Calculated properties

Formula  Space group  Theory  Result
FePt₅ intermetallic  Cmmm, no. 65  r2SCAN  conventional cell volume 178.8 Å³; number of formula units Z 2
BaCuSi3  I4mm  r2SCAN  conventional cell volume 193.5 Å³; number of atoms in the cell 10; volume per atom 19.35 Å³